## BaNiCuSi (space group P63mc)
r²SCAN results
interband imaginary permittivity ε″ at 0.5 eV: 30
interband imaginary permittivity ε″ at 0.75 eV: 19
interband imaginary permittivity ε″ at 1 eV: 18
interband imaginary permittivity ε″ at 1.25 eV: 18
interband imaginary permittivity ε″ at 1.5 eV: 14
interband imaginary permittivity ε″ at 2 eV: 9.8

## Ir₂ZrHfSr (space group I4̄m2, No. 119)
r²SCAN results
interband imaginary permittivity ε″ at 3 eV: 10
interband imaginary permittivity ε″ at 5 eV: 11